{"compound": "TiSn3O8", "space_group": "Pc", "system": "start: r²SCAN, carriers: electrons", "method": "G0W0 from r²SCAN, with spin-orbit coupling where it matters, averaged at 300 K, over all directions", "mean electron mass by G0W0 [mₑ]": 0.37}